DFT results

We ran r²SCAN on A-site-ordered perovskite Cu₃O₁₂Ru₄Sr and found that its η of the EFG at Ru is 0.00, its magnitude of the Ru quadrupole coupling constant is 2.69 MHz, its maximum ruthenium nuclear quadrupole resonance (NQR) frequency is 0.808 MHz, its principal EFG component Vzz at the O site is -9.04 ×10²¹ V/m², its η of the EFG at O is 0.32 and its magnitude of the O quadrupole coupling constant is 5.60 MHz.

When monoclinic CrGa₂Pt₈ in C2/m is calculated with r²SCAN, the η of the EFG at Cr is 0.48, the principal EFG component Vzz at the Ga site is -5.51 ×10²¹ V/m² and the η of the EFG at Ga is 0.45.

When Cu3SnS4 in P-43m is calculated with r²SCAN, the η of the EFG at S is 0.00, the magnitude of the S quadrupole coupling constant is 18.1 MHz and the maximum sulfur nuclear quadrupole resonance (NQR) frequency is 9.04 MHz.

When antifluorite Cl₆K₂Re in Fm-3m is calculated with r2SCAN+rVV10, the η of the EFG at Cl is 0.01, the magnitude of the Cl quadrupole coupling constant is 27.0 MHz and the maximum chlorine nuclear quadrupole resonance (NQR) frequency is 13.5 MHz.

When rhombohedral AgNi₂PdSc₄ in R-3m is calculated with r²SCAN, the η of the EFG at Ag is 0.00.

When Ba6Au2AsI3 in C2/m is calculated with r2SCAN+rVV10, the η of the EFG at As is 0.73.

When RhPt3Sb4 in P2/m is calculated with r²SCAN, the η of the EFG at Rh is 0.18.

When A-site-ordered perovskite Cu₃LaO₁₂Ru₄ is calculated with r²SCAN, the η of the EFG at Ru is 0.00, the magnitude of the Ru quadrupole coupling constant is 13.2 MHz, the maximum ruthenium nuclear quadrupole resonance (NQR) frequency is 3.95 MHz, the principal EFG component Vzz at the O site is -8.25 ×10²¹ V/m², the η of the EFG at O is 0.38 and the magnitude of the O quadrupole coupling constant is 5.10 MHz.